{"compound": "tetragonal Ba₂IrPt₃Ge₄", "space_group": "P4̄m2", "method": "r²SCAN", "unit cell volume (10 atoms) [Å³]": 206.7}
{"compound": "cubic rhodium aluminide (RhAl)", "space_group": "P2₁3", "method": "r²SCAN", "unit cell volume (Z = 4) [Å³]": 109.8}
{"compound": "PtAu5", "space_group": "Cmmm", "method": "PBEsol", "unit cell volume (12 atoms) [Å³]": 199.7}
{"compound": "rhombohedral ordered In₁.₅Al₀.₅O₃", "space_group": "R3", "method": "PBE+D3(BJ)", "unit cell volume (hexagonal axes) [Å³]": 358.0, "number of atoms in the cell": 30, "volume per atom [Å³]": 11.93}
{"compound": "rhombohedral silver antimony disulfide (AgSbS₂)", "space_group": "R3m", "method": "PBEsol", "unit cell volume (hexagonal axes, 12 atoms) [Å³]": 273.9}
{"compound": "hexagonal Ba₆CN₂Te", "space_group": "P6̄m2", "method": "MACE-MPA-0 (machine-learned potential)", "unit cell volume [Å³]": 319.7, "number of atoms in the cell": 10}
{"compound": "orthorhombic tin(IV) oxide (SnO₂)", "space_group": "Pnma", "method": "PBEsol", "unit cell volume (Z = 4) [Å³]": 140.5}
{"compound": "rhombohedral Zn₇BeTeSe₇", "space_group": "R3m", "method": "r²SCAN", "unit cell volume (hexagonal axes) [Å³]": 1092, "number of atoms in the cell": 48}
{"compound": "OI-titanium(IV) oxide", "space_group": "Pbca", "method": "r²SCAN", "unit cell volume (Z = 8) [Å³]": 221.8, "volume per atom [Å³]": 9.240}
{"compound": "tetragonal HfTa₂NbC₄", "space_group": "I4/mmm", "method": "PBEsol", "unit cell volume [Å³]": 179.7, "number of atoms in the cell": 16}
{"compound": "monoclinic TlHfSe₂Cl", "space_group": "P2₁/m", "method": "HSE06", "unit cell volume (10 atoms) [Å³]": 297.0, "volume per atom [Å³]": 29.70}
{"compound": "orthorhombic Co₂PtPd", "space_group": "Cmmm", "method": "PET-OMat-S (machine-learned potential)", "unit cell volume (Z = 2) [Å³]": 106.9}